DFT results

| formula | symmetry | functional | result |
|---|---|---|---|
| MnTi<sub>3</sub>(PO<sub>4</sub>)<sub>6</sub> | R3 | r2SCAN+U | bulk elastic modulus 50 GPa |
| ordered Hg<sub>0.5</sub>Zn<sub>0.5</sub>O | I-42d | DFT-r2SCAN | solar absorptivity of the opaque material 81 %; visible light transmittance of a 10 nm film 74 %; spectral width of the indefinite-permittivity range 0.00 eV; mean ε2 over 800–2500 nm (interband only, no Drude term) 4.4 |